First-principles data

| Crystal | Space group | System | Method | Remark | Result | expt. |
|---|---|---|---|---|---|---|
| Pt substituting for Co at the CoSi2(110)/Si(110) interface | - | 1.59×10¹⁴ per cm² | r²SCAN | an idealized interface; this method failed its lab check | Schottky barrier height change for electrons relative to the clean interface -0.01 eV | - |
| Ag6MgF12 | R-3 | - | r²SCAN | - | Mg–F nearest-neighbor distance 1.99 Å; Ag–F nearest-neighbor distance 2.16 Å | - |
| Np3CmO8 | R-3m | - | r²SCAN | - | energy above the convex hull 15 meV atom⁻¹; cohesive energy 6.88 eV per atom; ρ 11.29 g/cm3; total moment μ_tot 15 μB per formula unit; formation energy per atom including spin-orbit coupling -3.588 eV per atom | - |
| LaNiSb | I4_1md | - | r²SCAN | - | Vzz at the La nucleus -3.07 ×10²¹ V/m²; η of the EFG at La 0.45; absolute value of eQV_zz/h at the lanthanum nucleus 15.3 MHz; highest La NQR frequency 3.21 MHz; Vzz at the Ni nucleus 6.72 ×10²¹ V/m²; η of the EFG at Ni 0.13 | - |
| Si2CN4 | Aea2 | -4.5% biaxial strain in the (010) plane, other dimensions held | DD-r2SCANH | - | calculated lowest direct bandgap 7.287 eV | - |
| Cu2CrGaO4 | P-3m1 | spins up-up-down | r2SCANh | - | magnetic moment per atom 0.12 Bohr magnetons per atom | - |
| anorpiment (As2S3) | P-1 | P on S's site, site 2i at 0.31 0.78 0.62 | r2SCAN+rVV10 with HSE06 band edges | - | no. of unpaired electrons for defect charge +1 0.00; no. of unpaired electrons for defect charge 0 1; no. of unpaired electrons for defect charge -1 0.00 | - |
| La2MgAg4Al3 | P-4m2 | - | r²SCAN | - | net magnetization 0.019 T; degree of spin polarisation at the Fermi energy 8 % | - |
| Sr2MgIn3Sn4 | P-4m2 | - | r²SCAN | - | bare intraband plasma frequency ħω_p 4.96 eV; minimum principal-axis bare plasma energy ħω_p,min 1.59 eV; lowest plasmon frequency 11.38 eV; total solar absorptance of an opaque surface 39 %; visible transmittance T_vis at a film thickness of 10 nm 15 %; width of the energy range where the principal components of Re ε differ in sign 0.31 eV | - |
| Rb2Zn3S4 | Ibam | (011) facet, outermost layer ZnS, subsurface Rb | r²SCAN | - | mean tensile surface stress (τ11 + τ22)/2 0.2 N/m | - |
| Na3Cr2SbS6 | C2/m | - | r²SCAN | - | magnetic moment per atom 0.50 Bohr magnetons per atom | - |
| Cd3Hg2Se5 | R3m | (11-20) surface, 8.6 Å film | HSE | - | calculated band-gap energy 1.74 eV | - |
| Zr3NiPd3As4 | Pm | - | r²SCAN | - | 11 component of the elastic stiffness tensor in Voigt notation 183 GPa; 12 component of the elastic stiffness tensor in Voigt notation 101 GPa; 13 component of the elastic stiffness tensor in Voigt notation 91.5 GPa; 22 component of the elastic stiffness tensor in Voigt notation 210 GPa; 23 component of the elastic stiffness tensor in Voigt notation 109 GPa; 33 component of the elastic stiffness tensor in Voigt notation 239 GPa | - |
| cryolite-type sodium hexafluoronickelate(III) | - | - | r2SCAN+U | - | phonon free energy Fph(50 K) 47 meV atom⁻¹; phonon free energy Fph(100 K) 45 meV atom⁻¹; phonon free energy Fph(200 K) 32 meV atom⁻¹; phonon free energy Fph(298 K) 10 meV atom⁻¹; phonon free energy Fph(600 K) -98 meV atom⁻¹; phonon free energy Fph(1000 K) -298 meV atom⁻¹ | - |
| ErCoC | P4_2/mmc | -0.8% uniaxial strain along [100] | r²SCAN | - | magnetic moment per atom 1.32 Bohr magnetons per atom | - |
| ScPt2Sn2 | P2_1/m | - | r²SCAN | - | compression modulus 101 GPa | - |
| Li5Ni3N3 | P-62m | - | r²SCAN | - | average net Bader charge per Li atom 0.87 e; average net Bader charge per Ni atom 0.17 e; average net Bader charge per N atom -1.63 e | - |
| SrY3Pt8 | P3m1 | - | r²SCAN | - | average net Bader charge per Sr atom 1.32 e; average net Bader charge per Y atom 1.78 e; average net Bader charge per Pt atom -0.83 e | - |
| Cs5FeO4 | P2_1/c | - | r2SCAN+U+rVV10 | - | elastic shear modulus 9.4 GPa; E-modulus 25.4 GPa; ν 0.34; ρ 5.08 g/cm3; bulk modulus of elasticity 26.4 GPa; AU 1.1 | - |
| orthoferrite YbFeO3 | Pnma | - | r2SCAN+U | - | calculated band-gap energy 0.57 eV | optical gap = 2.1 eV (orthorhombic) |
| BaS3(101) (P-42_1m) on Cu2HgSiSe4(010) (Pmn2_1) | - | - | r2SCAN+rVV10 | - | interface separation energy 0.58 J/m^2; closest atomic contact across the interface 2.23 Å; interface dipole potential step ΔV -0.46 eV | - |
| KTiCl3 | P1 | - | HSE | - | high-frequency dielectric constant 2.85; refraction index 1.69; Δn 0.162; reflectivity below the band gap 0.066; electronic polarizability αe 11.8 Å³ per formula unit | - |
| LaVF6 | Fm-3m | - | r2SCAN+U | - | mean atomic volume 19.5 Å³ per atom | - |
| SrCaLa4C2Sn2 | I4/mmm | - | PET-OMAD-S (machine-learned potential) | - | mean atomic volume 27.1 Å³ per atom | - |
| Ag5Zn | Pmmm | - | HSE | - | lowest zone-center optical phonon frequency (negative if imaginary) 37.31 cm^-1 | - |
| I4/mmm NbPd3(101) on I-42d CdSnAs2(110) | - | - | r2SCAN+rVV10 | - | closest atomic contact across the interface 2.54 Å; interface dipole potential step ΔV -0.29 eV | - |
| K2HfBr6 | P21/c | - | r2SCAN+rVV10 | - | electron band mass 3.20 m_e | - |
| scheelite-type CaMoO4 | I41/a | N on O's site | r2SCAN with HSE06 band edges | further charges may be stable | no. of unpaired electrons for defect charge +3 0.00; no. of unpaired electrons for defect charge +1 0.00; no. of unpaired electrons for defect charge 0 1; no. of unpaired electrons for defect charge -1 0.00 | - |
| orthorhombic strontium zirconium oxide | Pnma | - | r2SCAN with spin–orbit coupling | - | valence-band spin splitting Δv 0.00 meV; valence-band spin-splitting strength αv 0.00 eV Å; conduction-band spin splitting Δc 0.00 meV; coefficient α of the linear-in-k spin splitting in the conduction band 0.00 eV Å | - |
| Y3Mg3IrCuAl | P-6 | - | PBEsol with spin–orbit coupling | - | root-mean-square Fermi velocity 0.30 ×10⁶ m/s; ħω_ln 12 meV; root-mean-square phonon energy ħω_2 weighted by electron–phonon coupling 17 meV; Eliashberg function moment 2∫ω α²F(ω) dω 120 meV²; median phonon energy weighted by α²F(ω)/ω 13 meV; phonon cutoff energy 35 meV | - |
| La2RhCuGe2 | P-6m2 | - | r²SCAN | - | worst-axis resistivity scaling figure of merit ρ0 × λ 28.4 ×10⁻¹⁶ Ω m² | - |
| amorphous Sc0.9Si0.1O1.55/Si3Ge interface | - | - | r2SCAN with hybrid band edges | a learned potential made the glass; this method failed its lab check | CBO (Sc0.9Si0.1O1.55 minus Si3Ge) 2.053 eV; VBO (barrier for holes from Si3Ge into Sc0.9Si0.1O1.55) 3.197 eV | - |